| compound | space group | functional | result |
|---|---|---|---|
| CuMg2GaS4 | I-42m | r2SCAN | conduction-band effective mass parallel to the ab plane 0.25 m_0; electron m* (∥ c) 0.28 m_0 |
| phosgenite (lead chlorocarbonate) | - | r2SCAN | conduction-band effective mass parallel to the ab plane 0.55 m_0; electron m* (∥ c) 0.61 m_0 |
| Ti<sub>3</sub>SrRa<sub>2</sub>O<sub>9</sub> | Cmm2 | r2SCAN | electron effective mass along [100] 0.50 m_0; electron effective mass m<sub>e</sub>* along the b direction 0.51 m_0; electron m* (∥ c) 21 m_0 |
| YLiSiO<sub>4</sub> | P2<sub>1</sub>/c | r2SCAN | electron effective mass at 29° from [101] 0.55 m_0; electron effective mass m<sub>e</sub>* along the b direction 0.61 m_0; electron effective mass at 10° from [10−1] 0.80 m_0 |